Calculated properties

HSE06 predicts that Zn7S4Te3 [R3m] has an effective mass of electrons of 0.18 m_0.
r²SCAN+rVV10 gives LaCsGe2Br8 [P-1] an effective mass of electrons of 1.40 m_0.
PBEsol predicts that GaAl2B2P5 [R3m] has an effective mass of electrons of 0.40 m_0.
PBEsol predicts that CuNa5Sb2 [R-3m] has an effective mass of electrons of 0.41 m_0.
r²SCAN predicts that CaOBr2 [Cm] has an effective mass of electrons of 0.70 m_0.
r²SCAN gives ordered Sc2Se0.5S2.5 [C2/m] an effective mass of electrons of 0.45 m_0.
r²SCAN gives CdPbBaO2Cl2 [Cm] an effective mass of electrons of 0.89 m_0.
r²SCAN gives ZnBe2S3 [Fdd2] an effective mass of electrons of 0.40 m_0.
r²SCAN+rVV10 predicts that C23H16O [P-1] has an effective mass of electrons of 26.00 m_0.
PBEsol gives Ge5Si2 [R3m] (at 6 GPa) (remark: doubtful: the gap is so narrow that the bands may be inverted) an effective mass of electrons of 0.25 m_0.
HLE17 gives Cd3GeS3Te [Amm2] (-3% biaxial strain in the (001) plane) an effective mass of electrons of 0.41 m_0.
r²SCAN gives cristobalite-type BAsO4 [I-4] an effective mass of electrons of 0.67 m_0.
r²SCAN predicts that HfMgY2O6 [P2_1/c] has an effective mass of electrons of 1.30 m_0.
HSE06 predicts that ordered BiSbS0.5Te2.5 [R3m] has an effective mass of electrons of 0.20 m_0.
HSE06 with spin-orbit coupling where it matters, over all directions gives In2GeTe [I-42d] an effective mass of electrons of 0.03 m_0.
r²SCAN+rVV10 gives NH4CaBr3 [Pnma] an effective mass of electrons of 0.39 m_0.
r²SCAN gives ScBi2O4Cl [P4/mmm] an effective mass of electrons of 0.29 m_0.
optB88-vdW predicts that BiPbSbO6 [P312] has an effective mass of electrons of 0.50 m_0.
r²SCAN gives Na4KSbO5 [C2/m] an effective mass of electrons of 0.41 m_0.
r²SCAN+U predicts that NiMg2O3 [Immm] has an effective mass of electrons of 6.00 m_0.
rVV10 predicts that CSe2 [Pbcn] (at 6 GPa) has an effective mass of electrons of 0.56 m_0.
r²SCAN+rVV10 predicts that KAgPuSe3 [Cmcm] has an effective mass of electrons of 8.50 m_0.
PBEsol predicts that PdKCsH2 [I4mm] has an effective mass of electrons of 0.36 m_0.
r²SCAN predicts that AgAsOS [P2_1] has an effective mass of electrons of 0.72 m_0.
r²SCAN gives Sr2CuIrO6 [I4/m] an effective mass of electrons of 2.00 m_0.
PBEsol gives CuPN2 [I-42d] (+1.6% biaxial (100) strain at constant perpendicular cell length) an effective mass of electrons of 0.41 m_0.
r²SCAN+rVV10 predicts that YNaTe2 [R-3m] has an effective mass of electrons of 0.47 m_0.
r²SCAN+rVV10 gives GeH2F2 [C2/m] an effective mass of electrons of 0.93 m_0.
r²SCAN gives ordered Ag2Te0.75Se0.25 [P1] an effective mass of electrons of 0.23 m_0.